Simulation summary

Within r2SCAN+U, Y4Ni3FeO12 in P-1 is found to have a local magnetic moment on Fe of 3.64 μB.

Within r2SCAN meta-GGA, ScNi2P2 in P4/nmm is found to have a Re(ε) at 633 nm of 4.4 and an optical dielectric constant (imaginary part, 633 nm) of 23.

Within r2SCAN meta-GGA, Mg$_3$O$_8$Ta$_2$ in #64 is found to have a shortest Ta–O bond length of 1.84 Å and a shortest Mg–O bond length of 2.04 Å.

Within r2SCAN+rVV10, ordered Hg$_{0.5}$Zn$_{0.5}$Te in #31 is found to have an energy offset between the first and second valence bands of 0.13 eV.

Within r2SCAN meta-GGA, AlCrGe in #153 is found to have a shortest Al–Ge bond length of 2.62 Å and a shortest Cr–Ge bond length of 2.63 Å.

AuKS$_2$ in #47 was studied in PET-OMat-S (machine-learned potential), where its lowest optical-branch frequency at the BZ center (negative for an imaginary mode) equals 69.00 cm^-1, its orientation-averaged phonon thermal conductivity at 300 K equals 2.150 W/m-K and its direction-averaged lattice contribution to the thermal conductivity at 300 K with every element isotopically pure equals 2.171 W/m-K.

CuAl3 in Pm-3m was studied in DFT (PBEsol), where its electron-phonon coupling strength λ equals 0.450 and its electron mean free path at 300 K equals 12.88 nm.

Within r2SCAN meta-GGA, Ag$_2$Al$_4$Y$_3$ in #12 is found to have a C46 of -2.0 GPa.